Calculated properties

HSE predicts that Nd$_{4}$FeOS$_{6}$ in P6$_{3}$mc, No. 186 (remark: 4f levels left out) has a computed energy band gap of 2.59 eV.
BEEF-vdW gives Ti$_{3}$Co$_{5}$ in Cmmm, No. 65 (+0.5% strain applied along the [001] axis) a mean density of states in a window of roughly ±0.2 eV centred on E$_{F}$ of 0.618 states/eV per atom, a spin polarisation in the vicinity of the Fermi level of -18.60 % and a maximum local spin moment of 0.607 μB.
r2SCAN + SOC predicts that electrons in HgCdTeS in R3m (remark: The undoped crystal's own electrons and holes change the coefficient by 10 μV/K or more up to 10¹⁹ per cm³ at 300 K, up to 10¹⁹ at 600 K and up to 10¹⁹ at 900 K, and the second set's often at heavier doping and lower temperature too. Those values hang on the gap, and on giving electrons and holes the same relaxation time. r2SCAN can close a real gap. HSE06 gives these bands a gap of 0.04 eV) has a S at carrier concentration 1e+18 cm⁻³ and T = 300 K of -15 uV/K, a S at carrier concentration 1e+19 cm⁻³ and T = 300 K of -106 uV/K and a S at carrier concentration 1e+20 cm⁻³ and T = 300 K of -29 uV/K.
r²SCAN gives Zr$_{3}$CoGa in C2/m, No. 12 a V$_{zz}$(Co) of 3.43 ×10²¹ V/m², a Co-site field-gradient asymmetry parameter of 0.18, a Co quadrupolar coupling constant C$_{Q}$ (absolute value) of 34.9 MHz, a highest-frequency Co NQR line of 7.44 MHz, a V$_{zz}$(Ga) of -1.13 ×10²¹ V/m² and a Ga-site field-gradient asymmetry parameter of 0.95.